First-principles data

We ran r2SCAN on rhombohedral AlGaLa₄Zn₂ (R3̄m) and found that its CIE L* is 82, its CIE a* is -3, its CIELAB b* (+ yellow, − blue) is -2 and its colour coordinate C* (CIELAB) is 4.

We ran r2SCAN on orthorhombic GeNi₂Rh₂Si (Pmc2₁) and found that its CIE L* is 75, its CIE a* is 4, its CIELAB b* (+ yellow, − blue) is 3 and its colour coordinate C* (CIELAB) is 5.

We ran r2SCAN+rVV10 on tetragonal SbSe₄Sn₅ (I4/m) and found that its CIE L* is 85, its CIE a* is -3, its CIELAB b* (+ yellow, − blue) is 1 and its colour coordinate C* (CIELAB) is 3.

We ran r2SCAN on YNi2Te3 (P21/m) and found that its CIE L* is 64, its CIE a* is -3, its CIELAB b* (+ yellow, − blue) is 2 and its colour coordinate C* (CIELAB) is 3.

We ran r2SCAN on Ta2Zn3Ge (P63/mmc) and found that its CIE L* is 78, its CIE a* is -1, its CIELAB b* (+ yellow, − blue) is 4 and its colour coordinate C* (CIELAB) is 4.

When hexagonal B₂LaRh₃ (P6/mmm) is calculated with r2SCAN, the CIE L* is 75, the CIE a* is 6, the CIELAB b* (+ yellow, − blue) is 5 and the colour coordinate C* (CIELAB) is 8.

When Sc2RuAu (Fm-3m) is calculated with r2SCAN, the CIE L* is 71, the CIE a* is 2, the CIELAB b* (+ yellow, − blue) is 1 and the colour coordinate C* (CIELAB) is 2.

When rhombohedral PdS₆Ti₃ (R3̄) is calculated with r2SCAN, the CIE L* is 68, the CIE a* is 5, the CIELAB b* (+ yellow, − blue) is 7 and the colour coordinate C* (CIELAB) is 8.

We ran r2SCAN on Mg3Au2 (I4/mmm) and found that its CIE L* is 92, its CIE a* is -1, its CIELAB b* (+ yellow, − blue) is -2 and its colour coordinate C* (CIELAB) is 2.

We ran r2SCAN on trigonal BiCNY₃ (P3̄m1) and found that its CIE L* is 71, its CIE a* is 3, its CIELAB b* (+ yellow, − blue) is 7 and its colour coordinate C* (CIELAB) is 8.

We ran r2SCAN+rVV10 on monoclinic AgAuSn₂Te₄ (P2/m) and found that its CIE L* is 79, its CIE a* is -1, its CIELAB b* (+ yellow, − blue) is -9 and its colour coordinate C* (CIELAB) is 9.

We ran r2SCAN on tetragonal BaGa₂RuZn (P4/mmm) and found that its CIE L* is 70, its CIE a* is 0.00, its CIELAB b* (+ yellow, − blue) is -3 and its colour coordinate C* (CIELAB) is 3.

When hexagonal BInTa₂ (P6₃/mmc) is calculated with r2SCAN, the CIE L* is 73, the CIE a* is 2, the CIELAB b* (+ yellow, − blue) is 1 and the colour coordinate C* (CIELAB) is 2.

We ran r2SCAN+rVV10 on SnTe2 (Pbca) and found that its CIE L* is 69, its CIE a* is 2, its CIELAB b* (+ yellow, − blue) is -4 and its colour coordinate C* (CIELAB) is 5.

We ran r2SCAN on cubic AgIr₅S₈ (F4̄3m) and found that its CIE L* is 67, its CIE a* is 1, its CIELAB b* (+ yellow, − blue) is -2 and its colour coordinate C* (CIELAB) is 3.

We ran r2SCAN on tetragonal Ag₄Ca₅Ge (P4/mmm) and found that its CIE L* is 81, its CIE a* is 0.00, its CIELAB b* (+ yellow, − blue) is 8 and its colour coordinate C* (CIELAB) is 8.